Computed values

r²SCAN gives Rb2ZrClI3Br2 [Cm] a volume of the conventional unit cell (18 atoms) of 705.2 Å³.
HSE06+D3 gives LuScS2BrCl [Pmm2] a unit cell volume of 158.8 Å³ and a number of formula units Z of 1.
GFN1-xTB (tight binding) predicts that Ga3Al2P4As [R3m] has a unit cell volume (hexagonal axes, 30 atoms) of 666.4 Å³.
PET-MAD-S 1.6 (machine-learned potential) gives Ca2OPo [P4/nmm] a cell volume (Z = 2) of 189.8 Å³ and a volume per atom of 23.72 Å³.
r²SCAN gives Mn5Sn7 [I4mm] a unit cell volume of 509.8 Å³ and a number of atoms in the cell of 24.
BEEF-vdW predicts that Al3Cu2Ni [Imma] has a unit cell volume (24 atoms) of 361.8 Å³.
GGA-PBEsol gives La2RuNiO6 [P4/mmm] a volume of the conventional unit cell of 115.7 Å³, a number of formula units Z of 1 and a volume per atom of 11.57 Å³.
MACE-MPA-0 (machine-learned potential) predicts that MnFePtNi [P4mm] has a conventional cell volume of 53.34 Å³ and a number of atoms in the cell of 4.
r2SCAN+rVV10 gives KPbLaCl6 [P42nm] a unit-cell volume of 610.4 Å³ and a number of formula units Z of 2.
vdW-DF3-opt2 predicts that TaTe5 [Cmcm] has a unit cell volume of 729.1 Å³, a number of atoms in the cell of 24 and a volume per atom of 30.38 Å³.
r2SCAN+U+rVV10 predicts that RbNiWCl6 [P-6m2] has a unit cell volume (Z = 2) of 506.7 Å³ and a volume per atom of 28.15 Å³.
LAK predicts that KZn4P3 [R-3m] has a unit cell volume (hexagonal axes, 24 atoms) of 493.2 Å³.